When Pb3Zr2TiO12 (lead zirconium titanium oxide) (Pc) is calculated with r²SCAN+rVV10, the volume of the conventional unit cell (36 atoms) is 450.4 Å³.